Mo3PdSe8 (No. 148) by hybrid DFT (HSE06) => unit cell volume (hexagonal axes, Z = 3) 718.3 Å³
hexagonal NiS by DFT-PBEsol => unit cell volume (4 atoms) 50.98 Å³, volume per atom 12.75 Å³
In4AlN5 (No. 119) by DFT (r2SCAN) => unit cell volume (20 atoms) 288.4 Å³
Li2BeBr4 (P-3m1) by r2SCAN+rVV10 => unit cell volume (Z = 2) 314.6 Å³